Simulation summary

## La3Rh2AgIn3 in P-62m, No. 189
DFT (r2SCAN) results
unscreened plasma frequency: 3.43 eV
RMS Fermi velocity: 4.00 ×10⁵ m/s
figure of merit ρ0λ: 18.2 ×10⁻¹⁶ Ω m²
plasma frequency along the direction where it is lowest: 2.39 eV
maximum plasma frequency: 4.89 eV
product of resistivity and electron mean free path along the most favourable axis: 9.49 ×10⁻¹⁶ Ω m²

## Rh3Al5 in Cmmm, No. 65
DFT (r2SCAN) results
unscreened plasma frequency: 4.66 eV
RMS Fermi velocity: 5.76 ×10⁵ m/s
figure of merit ρ0λ: 14.4 ×10⁻¹⁶ Ω m²
plasma frequency along the direction where it is lowest: 3.95 eV
maximum plasma frequency: 5.38 eV
product of resistivity and electron mean free path along the most favourable axis: 11.2 ×10⁻¹⁶ Ω m²